Calculated properties

formula  space group  theory  lowest optical phonon at the zone centre (negative if imaginary) [cm⁻¹]
tetragonal V₅Pd  P4/mmm  DFT (PBEsol)  72.49